Simulation summary

B3LYP predicts that fluorite-type Ga₂Au has a formation energy of -0.24 eV/atom. MS0 gives CoTaHfSi₂ in I4̄m2 (remark: doubtful: it includes the strain energy of another functional's geometry) a formation energy of -0.28 eV/atom.